Simulation summary

Within r2SCAN, alpha-molybdenum disilicide (MoSi2) is found to have a specific heat capacity at 300 K of 0.421 J g⁻¹ K⁻¹ and a molar electronic heat capacity Ce of 0.3 J/(mol K). Within r2SCAN, Y12Fe6Bi (space group Im-3, #204) is found to have an E_hull of 98 meV per atom, a cohesive energy of 4.24 eV per atom, a density of states at the Fermi energy of 0.95 per eV per atom, a band value of the electronic specific heat coefficient of 42.4 mJ/(mol K²), a crystallographic density Dx of 5.56 g cm⁻³ and a formation energy E_f calculated with spin–orbit coupling (SOC) of -0.040 eV per atom. Within r2SCAN, La3PdCu2In3 (space group P-62m, #189) is found to have an E_hull of 31 meV per atom, a cohesive energy of 4.01 eV per atom, a density of states at the Fermi energy of 0.59 per eV per atom, a band value of the electronic specific heat coefficient of 12.51 mJ/(mol K²) and a crystallographic density Dx of 7.69 g cm⁻³. TcPt3O6 (space group Cmmm, #65) was studied in PBEsol+DMFT, where its electronic specific-heat coefficient γ equals 7.81 mJ/(mol K²). B20 PdAl was studied in r2SCAN, where its E_hull equals 0.0 meV per atom, its cohesive energy equals 4.77 eV per atom, its density of states at the Fermi energy equals 0.25 per eV per atom, its band value of the electronic specific heat coefficient equals 1.20 mJ/(mol K²) and its crystallographic density Dx equals 7.70 g cm⁻³. As measured, PdAl (rhombohedral, R-3) has a density of 7.75 g/cm³ (298 K, X-ray density, X-ray diffraction). YTi2Fe9 (space group R-3m) was studied in r2SCAN, where its E_hull equals 4 meV per atom, its cohesive energy equals 4.73 eV per atom, its density of states at the Fermi energy equals 0.41 per eV per atom, its band value of the electronic specific heat coefficient equals 11.6 mJ/(mol K²) and its crystallographic density Dx equals 6.83 g cm⁻³. Within PBEsol+DMFT, CoNi2Pt2 (space group C2, #5) is found to have an electronic specific-heat coefficient γ of 75.85 mJ/(mol K²). Within r2SCAN, HfCrP (space group P-62m, #189) is found to have an E_hull of 59 meV per atom, a cohesive energy of 5.31 eV per atom, a density of states at the Fermi energy of 0.47 per eV per atom, a band value of the electronic specific heat coefficient of 3.33 mJ/(mol K²), a crystallographic density Dx of 9.81 g cm⁻³ and a formation energy E_f calculated with spin–orbit coupling (SOC) of -0.900 eV per atom. Within PBEsol+DMFT, Rh2CoAl3 (space group P4/mmm, #123) is found to have an electronic specific-heat coefficient γ of 6.528 mJ/(mol K²). Within r2SCAN, Ti3Sb (space group Pm-3n, #223) is found to have a Cv(50 K) of 20.0 J/(mol K), a Cv(100 K) of 58.0 J/(mol K), a Cv(200 K) of 86.0 J/(mol K), a Cv(298 K) of 93.2 J/(mol K), a Cv(600 K) of 98.0 J/(mol K) and a Cv(1000 K) of 99.2 J/(mol K). Within r²SCAN+U, Ag2FeO4 (space group Fddd) is found to have an E_hull of 156 meV per atom, a density of states at the Fermi energy of 0.21 per eV per atom, a band value of the electronic specific heat coefficient of 3.43 mJ/(mol K²) and a crystallographic density Dx of 6.02 g cm⁻³. Within PBEsol+DMFT, CuCo7 (space group P-6m2, #187) is found to have an electronic specific-heat coefficient γ of 139.84 mJ/(mol K²). Sc5TiZn6 (space group Immm, #71) was studied in PBEsol+DMFT (remark: doubtful: the result may owe much to the strain of another method's geometry), where its electronic specific-heat coefficient γ equals 46.10 mJ/(mol K²). Within PBEsol+DMFT, TaRu4Au (space group F-43m) (on the lattice of TaFe4Au) is found to have an electronic specific-heat coefficient γ of 16.584 mJ/(mol K²). Within r2SCAN, Hf5Al2C3 (space group R-3m, #166) is found to have a V(300 K) of 15.90 Å3/atom, a crystal density (300 K) of 10.26 g cm⁻³, a static-lattice bulk modulus of 155 GPa, a volumetric elastic modulus at 0 K of 152 GPa, a volumetric elastic modulus at 300 K of 150 GPa and a constant-pressure heat capacity at 300 K of 209 J/(mol K). IrNi5 (space group P-62m, #189) (at 8 GPa) was studied in PBEsol+DMFT, where its electronic specific-heat coefficient γ equals 49.074 mJ/(mol K²). VPd (space group Pmma, #51) (+0.75% uniaxial strain along [100]) was studied in PBEsol+DMFT, where its electronic specific-heat coefficient γ equals 9.428 mJ/(mol K²). Within r2SCAN, BaMg6In2 (space group P4/mmm, #123) is found to have an E_hull of 11 meV per atom, a cohesive energy of 2.12 eV per atom, a density of states at the Fermi energy of 0.36 per eV per atom, a band value of the electronic specific heat coefficient of 7.74 mJ/(mol K²) and a crystallographic density Dx of 3.55 g cm⁻³. Within r2SCAN, Ca2(Se2O5)(SeO3) (space group P-1) is found to have a Cv(50 K) of 51 J/(mol K), a Cv(100 K) of 122 J/(mol K), a Cv(200 K) of 207 J/(mol K), a Cv(298 K) of 251 J/(mol K), a Cv(600 K) of 299 J/(mol K) and a Cv(1000 K) of 315 J/(mol K). Within r²SCAN+rVV10, a-Ge–Sb–Se (19 at.% Ge, 25 at.% Sb and 56 at.% Se) (remark: a learned potential made the glass) is found to have a vibrational entropy (300 K) of 5.16 k_B per atom and a zero-point energy per atom of 24.2 meV per atom. LaSeF (space group P63/mmc) was studied in r2SCAN, where its Cv(50 K) equals 23.4 J/(mol K), its Cv(100 K) equals 47.4 J/(mol K), its Cv(200 K) equals 64.8 J/(mol K), its Cv(298 K) equals 69.9 J/(mol K), its Cv(600 K) equals 73.5 J/(mol K) and its Cv(1000 K) equals 74.4 J/(mol K). Within r²SCAN+U, Cr2MoO6 (space group P42/mnm, #136) is found to have a Cv(50 K) of 10.8 J/(mol K), a Cv(100 K) of 46.8 J/(mol K), a Cv(200 K) of 119.7 J/(mol K), a Cv(298 K) of 161.1 J/(mol K), a Cv(600 K) of 204.3 J/(mol K) and a Cv(1000 K) of 216.9 J/(mol K). Within r2SCAN, SrMgZnAl2 (space group Imm2) is found to have an E_hull of 15 meV per atom, a cohesive energy of 2.68 eV per atom, a density of states at the Fermi energy of 0.35 per eV per atom, a band value of the electronic specific heat coefficient of 4.15 mJ/(mol K²) and a crystallographic density Dx of 3.38 g cm⁻³. Nb3Rh2In3 (space group P-62m) was studied in r2SCAN, where its E_hull equals 76 meV per atom, its cohesive energy equals 4.95 eV per atom, its density of states at the Fermi energy equals 0.42 per eV per atom, its band value of the electronic specific heat coefficient equals 8.00 mJ/(mol K²) and its crystallographic density Dx equals 9.45 g cm⁻³.